Computed values

Formula; Space group; Method; Remark; Result
Ti4LiN5; I4/m, no. 87; GGA-PBEsol; -; "volume of the conventional unit cell 181.2 Å³; number of formula units Z 2"
LaAgSi2; Cmcm; HSE12s; -; "cell volume V 326.7 Å³; number of formula units Z 4"
IrPTe; P213; LDA; -; "cell volume (Z = 4) 217.1 Å³; volume per atom 18.09 Å³"
Ti; P6/mmm; GGA-PBE; -; unit cell volume (3 atoms) 51.19 Å³
rock-salt HgTe; Fm-3m, no. 225; r²SCAN; -; "cell volume 226.6 Å³; number of formula units Z 4"
BaN2H4; I4_1/amd, no. 141; r²SCAN; -; unit-cell volume (Z = 4) 405.7 Å³
Mg6SbPN2; Fm-3m, no. 225; r²SCAN; -; conventional cell volume (Z = 4) 614.8 Å³
Co3O2F4; Pmn2_1, no. 31; GGA-PBE; not the ground state; "cell volume 189.9 Å³; number of formula units Z 2"
Pd2Co2Fe; P-1, no. 2; EAM (force field); -; conventional cell volume (5 atoms) 64.13 Å³
Cd2ZrTiO6; R3; GGA-PBEsol; -; "unit cell volume (hexagonal axes) 371.1 Å³; number of formula units Z 3"
Ti2ScKO6; Amm2, no. 38; GGA-PBEsol; -; "cell volume V 234.0 Å³; number of formula units Z 2"
VLiTe2; P-3m1, no. 164; r²SCAN; -; "unit cell volume 93.56 Å³; number of formula units Z 1"
Hf2Nb4C3; C2/m, no. 12; GGA-PBE; -; "unit cell volume 267.1 Å³; number of atoms in the cell 18"
BaVO3; P1; r²SCAN+U; -; cell volume (25 atoms) 326.0 Å³
YOsIrB2; C2/c; r²SCAN; -; volume of the conventional unit cell (20 atoms) 291.8 Å³
RbKCd2Cl4Br2; I4/mmm; r²SCAN; -; "unit cell volume (20 atoms) 596.0 Å³; volume per atom 29.80 Å³"
BiNiLa; P6_3/mmc, no. 194; HSE; -; "volume of the unit cell (Z = 2) 148.4 Å³; volume per atom 24.73 Å³"
TaSn; P63/mmc; MACE-MPA-0 (machine-learned potential); -; "unit cell volume 108.6 Å³; number of atoms in the cell 4; volume per atom 27.14 Å³"
La2RhPt3Sn4; P-4m2; GGA-PBEsol; -; unit cell volume (Z = 1) 220.0 Å³
Ag8Cd4CoSn3Se12S4; Cm; r²SCAN+rVV10; -; "cell volume V 1656 Å³; number of formula units Z 2"
AlAm2TaO6; I4/m; r²SCAN; -; "unit cell volume 236.6 Å³; number of atoms in the cell 20; volume per atom 11.83 Å³"
PtSbSe; Pmn2_1, no. 31; PET-OMAD-S (machine-learned potential); -; "conventional cell volume 132.6 Å³; number of atoms in the cell 6; volume per atom 22.10 Å³"
YNiSb; F-43m; PBE+U; -; cell volume (12 atoms) 251.8 Å³
lonsdaleite (C); -; LDA; -; "unit cell volume 22.09 Å³; number of atoms in the cell 4"